Calculated properties

Co2PtNi in R3m / MACE-MPA-0 (machine-learned potential) / volume of the unit cell (hexagonal axes, 12 atoms) 150.3 Å³
Cs$_2$Te$_2$S in P2$_1$ / r2SCAN+rVV10 / volume of the unit cell 403.9 Å³ / number of atoms in the cell 10
MoAl in P4/nmm / DFT (r2SCAN) / volume of the unit cell 60.92 Å³ / number of formula units Z 2 / volume per atom 15.23 Å³
Al2B2As3P in Pm / r2SCAN+D3(BJ)+SOC / volume of the unit cell 136.9 Å³ / number of formula units Z 1
anatase TiO$_2$ / GFN1-xTB (tight binding) / volume of the unit cell 122.1 Å³ / number of atoms in the cell 12 / volume per atom 10.18 Å³
GeSe$_2$ in P4$_1$2$_1$2 / r2SCAN50+SOC / volume of the unit cell 325.7 Å³ / number of atoms in the cell 12
Y$_2$Pd$_2$In in P4/mbm / DFT (PBE) / volume of the unit cell 223.7 Å³ / number of atoms in the cell 10
MgCu$_2$Zn$_3$O$_6$ in P31m / DFT (PBEsol) / volume of the unit cell 139.8 Å³ / number of formula units Z 1 / volume per atom 11.65 Å³
cristobalite-type PNO in I2$_1$2$_1$2$_1$ / vdW-DF2 / volume of the unit cell (12 atoms) 155.0 Å³
ordered GeTe$_{0.75}$Se$_{0.25}$ in R3m / DFT (PBEsol) / volume of the unit cell (hexagonal axes) 610.6 Å³ / number of atoms in the cell 24 / volume per atom 25.44 Å³
AgMnTlO3 in Pnma / PBE+U / volume of the unit cell 426.2 Å³ / number of formula units Z 4 / volume per atom 17.76 Å³
V$_5$B$_2$Si in I4/mcm / DFT (LDA) / volume of the unit cell (32 atoms) 341.3 Å³
TlY$_2$BiO$_7$ in C2 / DFT (r2SCAN) / volume of the unit cell (Z = 4) 622.2 Å³ / volume per atom 14.14 Å³
fluorite-type MgF$_2$ / PET-MAD-S 1.6 (machine-learned potential) / volume of the unit cell (12 atoms) 118.8 Å³
Mg$_3$SeO$_6$ in R-3 / DFT (PBEsol) / volume of the unit cell (hexagonal axes) 615.2 Å³ / number of atoms in the cell 60 / volume per atom 10.25 Å³
ZrTiMo in Imma / DFT (r2SCAN) / volume of the unit cell 221.6 Å³ / number of formula units Z 4